At the r²SCAN level, ZnRhTa (space group Cmmm, no. 65) shows a total magnetic moment of 0.00 μB/formula unit.